First-principles data

formula	symmetry	system	functional	remark	result
ZnNiP₂O₇	P1̄	-	r²SCAN+U	-	spacing between the uppermost valence band and the next one of like spin 0.01 eV
TlBr (110) [Pm3̄m] on top of SiGe (110) [F4̄3m]	-	-	r²SCAN+rVV10	-	ideal work of separation 0.75 J m-2; minimum interfacial distance 2.42 Å
CaMn4P2	Cmmm	-	r2SCAN	-	logarithmic volume derivative of the magnetic moment 0.71; bulk modulus 67.0 GPa
U₃O₈(OH)₂	P1̄	-	r2SCAN	-	centroid of the U-projected phonon DOS 154 cm^-1; centroid of the O-projected phonon DOS 389 cm^-1; centroid of the H-projected phonon DOS 1574 cm^-1
B2 ZrRu	Pm3̄m	-	r2SCAN	-	SC transition temperature (mu star = 0.10) 0.00 K; SC transition temperature (mu star = 0.16) 0.00 K
zinc-blende InAs	F-43m	Mg on In's site, in the growth that favours it most	r²SCAN+rVV10 with HSE06 band edges	-	charge-state 0 formation energy (EF at the VB maximum) 0.80 eV; charge-state -1 formation energy (EF at the VB maximum) 0.82 eV
LaPd₃Sb₂	C2/m	-	r2SCAN	-	N(EF) with SOC 0.39 per eV per atom
zinc-blende CdSe	F-43m	Cd vacancy, in the growth that favours it most	r²SCAN+rVV10 with HSE06 band edges	-	charge-state +2 formation energy (EF at the VB maximum) 1.42 eV; charge-state -1 formation energy (EF at the VB maximum) 2.44 eV; charge-state -2 formation energy (EF at the VB maximum) 3.42 eV
Ni₂As	P4/nmm	-	r2SCAN	-	CIE L* 77; a* 1; colour coordinate b* 6; CIELAB chroma C* 6
Nb2IrSi2	C2/m	-	r2SCAN	-	elastic tensor component C44 138 GPa; elastic tensor component C55 104 GPa; elastic tensor component C66 115 GPa; elastic tensor component C15 27.9 GPa; elastic tensor component C25 -2.4 GPa; elastic tensor component C35 2.5 GPa
LaPt₃Al₂	P6/mmm	-	r2SCAN	-	volume-normalised absorption cross-section of a small spherical particle in water over 400–700 nm 25 μm²/μm³; volume-normalised absorption cross-section of a small spherical particle in water over 700–1350 nm 5.8 μm²/μm³
Ti6AuTe2	P-62m	-	LDA	doubtful: the average over energy may be far from the value at the Fermi level itself, and can even change the other way	near-Fermi-level density of states (DOS, window half-width ≈ 0.2 eV) 0.868 states/eV per atom